DFT (PBEsol) gives AgIn (P3m1) a heat of formation of 0.05 eV/atom.
r2SCAN meta-GGA predicts that Cs3SbS4 (I-43m) has a heat of formation of -1.07 eV/atom.
r2SCANh predicts that LuSF (P4/nmm) has a heat of formation of -3.27 eV/atom.
DFT (PBEsol) predicts that A15 Nb3Sb has a heat of formation of -0.34 eV/atom.
r2SCAN+rVV10 gives CsLuCl4 (P2/c) a heat of formation of -2.54 eV/atom.
r2SCAN meta-GGA predicts that Ti2Hg2N (P-3m1) has a heat of formation of -0.90 eV/atom.
r2SCAN meta-GGA gives Ba2Sb (I422) a heat of formation of -1.02 eV/atom.
r2SCAN+rVV10 gives InAl4Sb5 (Imm2) a heat of formation of -0.23 eV/atom.